DFT results

Within SevenNet-0 (machine-learned potential), RuCo2Cu [C2/m] (remark: not the ground state) is found to have a volume of the unit cell (Z = 2) of 96.12 Å³ and a volume per atom of 12.02 Å³. Within r²SCAN, KFeCrS3 [P21/m] is found to have a volume of the conventional unit cell (Z = 2) of 250.2 Å³.